Computed values

- Li4RhPdTl2 in P-4m2, No. 115: DFT (r2SCAN) hull distance 0.0 meV/atom, cohesive energy of the solid 2.82 eV/atom, density of states at the Fermi level 0.39 per eV per atom, γ_band 7.36 mJ/(mol K²), density 8.25 g/cm³, formation energy E_f calculated with spin–orbit coupling (SOC) -0.344 eV/atom
- La2NiIrGa in P4/nmm, No. 129: DFT (r2SCAN) hull distance 51 meV/atom, cohesive energy of the solid 5.13 eV/atom, density of states at the Fermi level 0.69 per eV per atom, γ_band 8.10 mJ/(mol K²), density 8.42 g/cm³, formation energy E_f calculated with spin–orbit coupling (SOC) -0.614 eV/atom
- ScCr6Ge6 in Amm2, No. 38: DFT (r2SCAN) electronic specific heat C_el 4 J/(mol K)
- Cu5Al in Cmmm, No. 65: DFT (r2SCAN) hull distance 9 meV/atom, cohesive energy of the solid 3.97 eV/atom, density of states at the Fermi level 0.29 per eV per atom, γ_band 4.08 mJ/(mol K²), density 8.04 g/cm³
- Y4PdGe8 in Pmm2: DFT (r2SCAN) hull distance 51 meV/atom, cohesive energy of the solid 4.66 eV/atom, density of states at the Fermi level 0.33 per eV per atom, γ_band 10.0 mJ/(mol K²), density 6.40 g/cm³
- CoCuIn3 in P3m1: PBEsol+DMFT γ_el 6.605 mJ/(mol K²)
- RhNi6Cu in P4/mmm, No. 123: PBEsol+DMFT γ_el 69.976 mJ/(mol K²)
- SbHBrCl6 in P1, No. 1: r2SCAN+rVV10 hull distance 109 meV/atom, cohesive energy of the solid 2.25 eV/atom, density of states at the Fermi level 0.23 per eV per atom, γ_band 4.77 mJ/(mol K²), density 2.63 g/cm³, formation energy E_f calculated with spin–orbit coupling (SOC) -0.633 eV/atom